crystal & symmetry & method & volume of the conventional unit cell (4 atoms) [Å³] & volume per atom [Å³] \\
\hline
Pt2CdB & P-3m1 & LDA & 55.79 & 13.95 \\